Calculations on Rb$_{3}$TbS$_{3}$ (space group C2/m) with r2SCAN meta-GGA yield a density ρ of 3.29 g/cc and an energy relative to competing phases of 72 meV/atom. Calculations on LaB2N3 (space group P63/mcm) with r2SCAN meta-GGA yield a density ρ of 4.85 g/cc, an energy relative to competing phases of 39 meV/atom and a cohesive energy of the solid of 6.58 eV atom⁻¹. With r2SCAN meta-GGA, we obtain for EuPdPt$_{2}$ (space group R$\bar{3}$m) a density ρ of 14.29 g/cc, a cohesive energy of the solid of 5.24 eV atom⁻¹ and a density of states at the Fermi energy of 1.29 per eV per atom. Calculations on TmIr$_{4}$B$_{4}$ (space group P4$_{2}$/nmc) with DFT (PBE) yield a density ρ of 15.10 g/cc, an energy relative to competing phases of 39 meV/atom and a density of states at the Fermi energy of 0.40 per eV per atom. With r2SCAN meta-GGA, we obtain for Lu$_{12}$Ni$_{2}$Sn$_{2}$Si (space group I4/mmm) (nonmagnetic calculation) a density ρ of 9.84 g/cc, a cohesive energy of the solid of 4.68 eV atom⁻¹ and a density of states at the Fermi energy of 0.393 per eV per atom. Calculations on Na$_{2}$CdS$_{2}$ (space group P2$_{1}$/c) with r2SCAN+rVV10 yield a density ρ of 3.22 g/cc, an energy relative to competing phases of 25 meV/atom and a cohesive energy of the solid of 3.03 eV atom⁻¹. Calculations on Cs$_{2}$NaLaP$_{2}$ (space group Ibam) with r2SCAN meta-GGA yield a density ρ of 3.74 g/cc, an energy relative to competing phases of -2 meV/atom and a cohesive energy of the solid of 3.04 eV atom⁻¹. Calculations on GaPH3Cl3 (space group P63mc) with r2SCAN+D4 yield a density ρ of 2.08 g/cc and an energy relative to competing phases of -39 meV/atom. Calculations on NaTbO$_{2}$ (space group I4$_{1}$/amd) with HSE06 hybrid DFT yield a density ρ of 6.42 g/cc and an energy relative to competing phases of -110 meV/atom. Calculations on Al2AsP (space group P-4m2) with DFT (PBEsol) yield a density ρ of 3.065 g/cc, an average nearest-neighbour interatomic distance of 2.400 Å, a mean nearest-neighbour (NN) distance of arsenic for a coordination number of 4 of 2.442 Å and a mean nearest-neighbour (NN) distance of phosphorus for a coordination number of 4 of 2.386 Å. When Rh2P (Fm-3m) is measured, the density is 9.367 g/cm³ (x-ray). With r2SCAN meta-GGA, we obtain for Rh$_{2}$P (space group Fm$\bar{3}$m) a density ρ of 9.42 g/cc, an energy relative to competing phases of -214 meV/atom, a cohesive energy of the solid of 5.60 eV atom⁻¹ and a density of states at the Fermi energy of 0.30 per eV per atom. Calculations on defect pyrochlore RbNiCrF$_{6}$ (space group Imma) with r2SCAN meta-GGA yield a density ρ of 3.90 g/cc, an energy relative to competing phases of -11 meV/atom and a cohesive energy of the solid of 4.43 eV atom⁻¹.